First-principles data

| Compound | Space group | Method | Electron density of states mass [m_e] | Effective density of conduction states at 300 K [per cm³] | Distance to the next conduction band [eV] | Hole mass [m_e] | Hole density of states mass [m_e] | Effective density of valence states at 300 K [per cm³] |
|---|---|---|---|---|---|---|---|---|
| C2H4N8O2Rb2 | P21/c | r2SCAN+rVV10 | 5.9 | 3.6e+20 | 0.00 | 5.1 | 10 | 8.1e+20 |